Task: estimate the DFT (LDA) result for ordered Al₀.₇₅Ga₀.₂₅As₀.₇₅Sb₀.₂₅ (space group No. 6) (remark: doubtful: it includes the strain energy of another functional's geometry).
Answer: energy of mixing from Al4As3Sb and Ga4As3Sb in the Pmm2 structure 2.332 meV/atom